Simulation summary

ZrS3/CdI2 bilayer; HSE06 with r²SCAN's spin-orbit shift; calculated energy gap of CdI2: 3.12 eV; calculated energy gap of ZrS3: 2.01 eV
Ca(OH)2/In2Se3-oct bilayer; HSE06 with r²SCAN's spin-orbit shift (remark: unreliable, as it has next to no gap); calculated energy gap of In2Se3-oct: 1.50 eV; calculated energy gap of Ca(OH)2: 5.13 eV